r2SCAN+rVV10 run on P41212 SiO2(101) on Pna21 CdP2(100) finished: shortest nearest-neighbour distance across the interface = 1.66 angstrom
r2SCAN+rVV10 run on P4/nmm LaOF(001) on Fd-3m ZnCr2O4(100) finished: shortest nearest-neighbour distance across the interface = 2.04 angstrom, potential step due to the interface dipole = -1.13 eV
r2SCAN+rVV10 run on film of B20 PdGa(100) on orthorhombic InBr(010) finished: shortest nearest-neighbour distance across the interface = 2.63 angstrom, potential step due to the interface dipole = 0.55 eV
r2SCAN+rVV10 run on film of body-centered tetragonal In(001) on monoclinic AsS2(100) finished: shortest nearest-neighbour distance across the interface = 2.59 angstrom, potential step due to the interface dipole = -0.33 eV
r2SCAN+rVV10 run on film of cubic Si(111) on orthorhombic InVO4(010) finished: shortest nearest-neighbour distance across the interface = 1.69 angstrom
r2SCAN+rVV10 run on film of α2-Ti3Al(10-10) on zinc-blende AlSb(110) finished: shortest nearest-neighbour distance across the interface = 2.54 angstrom, potential step due to the interface dipole = -0.0683 eV
r2SCAN+rVV10 run on Imma BaAg2(112) on Fm-3m HfO2(111) finished: shortest nearest-neighbour distance across the interface = 2.48 angstrom, potential step due to the interface dipole = -0.45 eV
r2SCAN+rVV10 run on film of cubic TiC(100) on cubic SrTiO3(100) finished: shortest nearest-neighbour distance across the interface = 2.04 angstrom, potential step due to the interface dipole = 0.264 eV
r2SCAN+rVV10 run on P4/mmm MnPt(001) on I4mm Pb2ZrTiO6(110) [perovskite (100)] finished: shortest nearest-neighbour distance across the interface = 1.99 angstrom, potential step due to the interface dipole = 1.65 eV
r2SCAN+rVV10 run on film of γ′-Cu3Al(100) on orthorhombic GdAlO3(110) finished: shortest nearest-neighbour distance across the interface = 1.83 angstrom, potential step due to the interface dipole = 1.52 eV
r2SCAN+rVV10 run on film of tetragonal CuAl2(110) on monoclinic As2Se3(010) finished: shortest nearest-neighbour distance across the interface = 2.43 angstrom, potential step due to the interface dipole = -0.22 eV
r2SCAN+rVV10 run on P63/mmc C(0001) on R-3 Y6WO12(10-11) finished: shortest nearest-neighbour distance across the interface = 2.99 angstrom, potential step due to the interface dipole = -0.48 eV
r2SCAN+rVV10 run on film of cubic TmAu(111) on tetragonal TeO2(101) finished: shortest nearest-neighbour distance across the interface = 2.09 angstrom, potential step due to the interface dipole = -0.84 eV
r2SCAN+rVV10 run on film of tetragonal FePt(001) on cubic CrN(100) finished: shortest nearest-neighbour distance across the interface = 1.98 angstrom, potential step due to the interface dipole = 0.85 eV